LaY3Co8 (space group R3m)
functional: r2SCAN
states at the Fermi level: 0.61 per eV per atom

Lu7Pd2Te2 (space group No. 44)
functional: r2SCAN
states at the Fermi level: 0.77 per eV per atom

Y2CmN3 (space group No. 164)
functional: r2SCAN
states at the Fermi level: 0.036 per eV per atom

Sr2Ag3In4Al (space group No. 115)
functional: r2SCAN
states at the Fermi level: 0.42 per eV per atom

Ti2CuGe2 (space group No. 12)
functional: r2SCAN
states at the Fermi level: 0.54 per eV per atom

Ag12Au3In (space group No. 123)
functional: r2SCAN
states at the Fermi level: 0.26 per eV per atom

Ba6RhAgAu (space group No. 163)
functional: r2SCAN
states at the Fermi level: 0.62 per eV per atom

SrZnIn3 (space group No. 63)
functional: r2SCAN
states at the Fermi level: 0.27 per eV per atom